We ran r2SCAN on GdReN$_{3}$ (space group P6$_{3}$/mmc, #194) and found that its mean atomic volume is 13.1 A^3/atom.

When LiBSiO$_{4}$ (space group I-4, #82) (at 15 gigapascals) is calculated with PBEsol (remark: without LO-TO splitting), the highest-frequency Γ mode without LO–TO splitting is 1024 cm^-1.

When VTcI6 (space group P21/m) is calculated with r2SCAN+rVV10, the ρ is 5.39 g/cm³, the formation energy with respect to competing phases is -35 meV per atom and the cohesive energy per atom is 3.03 eV/atom.

We ran EAM (force field) on gamma-TiAl (at 6 gigapascals) and found that its wavenumber of the lowest-lying optical phonon at the Brillouin zone centre (negative if imaginary) is 300.6 cm^-1.